Simulation summary

1. AuP (Imma): the learned potential PET-MAD, at its own relaxed structure and not DFT's V0 (MLIP-relaxed structure) 24.47 Å³ per atom, MLIP formation energy (MLIP-relaxed structures) -0.155 eV per atom, ΔE_MLIP vs. competing phases (all phases MLIP-relaxed) -23 meV/atom